compound & space group & case & theory & remark & result \\
\hline
trigonal Y2SiCl2 & P-3m1, trigonal & - & r2SCAN+rVV10 & - & mean vibrational wavenumber of the Y sublattice 140 cm⁻¹; mean vibrational wavenumber of the Si sublattice 279 cm⁻¹; mean vibrational wavenumber of the Cl sublattice 159 cm⁻¹ \\
tetragonal BaAg2AlTe4 & I-42m, tetragonal & - & r2SCAN+rVV10 & - & plasma frequency ωp 1.94 eV; Fermi velocity vF (rms) 3.25 ×10⁵ m/s; interconnect figure of merit ρλ 49.1 ×10⁻¹⁶ Ω m²; smallest principal plasma frequency 1.54 eV; Drude plasma energy (maximum over directions) 2.11 eV; figure of merit ρλ along the optimal transport axis 42.9 ×10⁻¹⁶ Ω m² \\
BaY2S4 & Cmcm & at 300 K & r2SCAN+rVV10 & - & cubic anharmonic force as a percentage of the harmonic force at classical thermal displacements 18; percent of heat-carrying phonon scattering due to four-phonon processes 11; percent of lattice heat conduction due to interband phonon tunneling 5 \\
Cs2GeCl6 & Fm-3m & - & r2SCAN+rVV10 & without LO-TO splitting & top zone-centre optical mode 302 cm⁻¹ \\
Na2Mn3O7 & P-1 & - & PBEsol+DMFT at 600 K & - & magnetic-ion character at the poorer band edge in DMFT, set to 0 if gapless or if a wide band determines the gap 51 % \\
NaPb2LaI8 & P2/m & - & r2SCAN+rVV10 & - & cell volume per atom 43.1 Å^3/atom \\
tetragonal HfTiFe2Co2Al2 & P-4m2, tetragonal & - & r2SCAN & - & per-atom electron population of the occupied Co(3d) states 7.9; occupied Co 3d band centre relative to the VBM -1.94 eV; per-atom electron population of the occupied Al(3p) states 2.5; occupied Al 3p band centre relative to the VBM -3.22 eV \\
tetragonal Y3Rh4B4C3 & I4/mmm, tetragonal & - & r2SCAN & - & average imaginary part of the interband relative permittivity (800–2500 nm) 24 \\